Calculated properties

Formula, Space group, Case, Functional, Result
Nb6AsSeS6, Pm, -, r²SCAN, crystal density 5.33 g/cc; energy above the lowest-energy combination of other phases 28 meV/atom; cohesive energy 5.59 eV/atom; density of states at the Fermi energy 0.38 per eV per atom
BiTa₇O₁₉, P6̄c2, -, r²SCAN, bandgap pressure coefficient α_P 8.1 meV/GPa; computed ∂E_g/∂(ln V) -1.63 eV; computed direct-gap volume deformation potential a_V -2.17 eV; bulk modulus 200 GPa
HfPtSSe₃, P3m1, "biaxial ε_∥ = +4.5%, (0001) plane", SCAN, computed lowest direct bandgap 0.956 eV
LaPtO₃, Pbcm, -, r²SCAN, average atomic basin volume of lanthanum from Bader analysis 17.9 Å^3; average atomic basin volume of platinum from Bader analysis 19.3 Å^3; average atomic basin volume of oxygen from Bader analysis 12.6 Å^3
CsCe₂Cl₆, P3̄1m, -, r2SCAN+U shifted to the HSE06 gap, n_o(589 nm) 1.50; index of refraction for c-polarized light (589 nm) 1.63
MgRu₂Sb₂, I4/mmm, -, r²SCAN, mean imaginary dielectric constant ε₂ due to interband transitions at wavelengths of 800 to 2500 nm 16
Ba₂HfO₄, I4/mmm, negative charge carriers (e⁻), HSE06 + SOC, thermopower S with 1e+18 carriers/cm³ at 900 K -612 uV/K; thermopower S with 1e+19 carriers/cm³ at 900 K -416 uV/K; thermopower S with 1e+20 carriers/cm³ at 900 K -239 uV/K; thermopower S with 1e+21 carriers/cm³ at 900 K -121 uV/K
Ag2CuAl6, P-3m1, -, GGA-PBEsol, DOS within ~0.2 eV of E_F 0.275 states/eV per atom; G_H 42.87 GPa; E_VRH 112.1 GPa; second-order elastic constant C11 153.3 GPa; second-order elastic constant C12 69.99 GPa; second-order elastic constant C13 64.27 GPa